Calculated properties

| Compound | Symmetry | Theory | C24 [GPa] | C25 [GPa] | C26 [GPa] | C34 [GPa] | C35 [GPa] | C36 [GPa] |
|---|---|---|---|---|---|---|---|---|
| Gd2Zn(SO4)2(TeO3)2 | P-1, #2 | r2SCAN meta-GGA | -0.5 | -9.1 | -0.4 | 8.9 | -1.6 | 11.4 |